First-principles data

Task: estimate the r²SCAN result for the titanium iron ruthenium silicide TiFeRuSi (F-43m, cubic).
Answer: mean atomic volume 12.3 Å³ per atom

Task: estimate the r²SCAN result for the sodium yttrium tin telluride Na2Y2SnTe5 (R3m, rhombohedral).
Answer: volumetric mass density 5.05 g cm⁻³, energy relative to competing phases 14 meV/atom and E_coh per atom 3.81 eV/atom